Calculated properties

HoSe₂ [P4/nmm, #129]
functional: r2SCAN meta-GGA
remark: metallic, and in good metals electrons carry most of the heat
K/μ: 2.12
longitudinal speed of sound: 4.17 km s⁻¹
shear wave velocity: 2.24 km s⁻¹
vm: 2.51 km s⁻¹
Debye temperature: 264 K
minimal lattice thermal conductivity (k_min): 0.60 W/m·K

Mg2CoTa2O8 [C2/c]
functional: r2SCAN+U
∂Eg/∂p: -14.8 meV/GPa
computed V(dE_g/dV): 2.27 eV
computed derivative of the smallest direct gap with respect to ln V: 2.07 eV
d(log moment)/d(log volume): -0.02
bulk modulus (K): 153 GPa

Ag₂PbTiF₈ [P2/m, #10]
functional: r2SCAN meta-GGA
V/N: 15.0 Å³/atom

HgNi2Br6 [P-31m]
functional: r2SCAN+U+rVV10
V/N: 25.8 Å³/atom

gamma-CuTi-type TiAg
functional: r2SCAN meta-GGA
shear modulus G: 47.0 GPa
Young modulus: 124 GPa
transverse contraction ratio: 0.32
density: 7.55 g/cm3
bulk modulus (K): 115 GPa
universal elastic anisotropy index: 0.97

Pd₅AgSi [P4/mmm, #123], Pb dopant on an Ag site (Pb_Ag), 1 in 4
functional: MS1
density of states within about 0.4 eV of the Fermi energy: 0.526 states/eV per atom

NiCu₂Sn₄ [R3̄m, #166], (101̄1) face, 10.8 Å film
functional: HSE06 hybrid DFT
remark: doubtful: it includes the strain energy of another functional's geometry
surface energy σ: 0.72 J m⁻²

Ba₅Ca [P6̄2m, #189]
functional: DFT (PBEsol)
density of states within about 0.2 eV of the Fermi energy: 1.466 states/eV per atom

Mn2SnF6 [C2/m]
functional: r2SCAN+U
ΔHf: -2.70 eV atom⁻¹

SnO(SO₄) [Pnma, #62], start: r²SCAN
functional: G₀W₀@r2SCAN
lowest direct QP gap from one-shot GW starting from r2SCAN: 5.64 eV
Eg,dir − Eg (G0W0 on r2SCAN): 0.01 eV

Tl₃BiBr₆ [P2₁/c, #14]
functional: r2SCAN+rVV10
bismuth electric field gradient (Vzz): -1.67 ×10²¹ V/m²
Bi-site field-gradient asymmetry parameter: 0.48
Bi quadrupolar coupling constant CQ (absolute value): 17.0 MHz
max. NQR freq. (Bi): 2.78 MHz

KAlH₃ [Imm2, #44]
functional: r2SCAN meta-GGA
hull distance: 43 meV per atom
cohesive energy of the solid: 2.53 eV atom⁻¹
density: 1.26 g/cm3

As2Se3 [Pnma], Al on As's site, site 4c at 0.37 0.25 0.96, in the growth that favours it most
functional: r2SCAN+rVV10 with HSE06 band edges
remark: further charges may be stable; The perfect crystal gains by a distortion that a defect or a carrier set off in another calculation, so it is probably unstable at 0 K, and these numbers are for the undistorted form
defect formation energy at mid-gap: 0.48 eV

YPd3Si [P4mm]
functional: r2SCAN meta-GGA
N_4d(EF) of Y in states/(eV·Y atom): 0.71
N_4d(EF) of Pd in states/(eV·Pd atom): 0.27
N_3p(EF) of Si in states/(eV·Si atom): 0.52

C₁₂H₂₈O₄P₂Se₄ [P1̄, #2]
functional: r2SCAN + SOC
band gap Eg including spin-orbit coupling (r2SCAN): 2.56 eV

wurtz-kesterite Li₂CoSnS₄
functional: vdW-DF2
max. atomic spin moment ms: 2.268 μ_B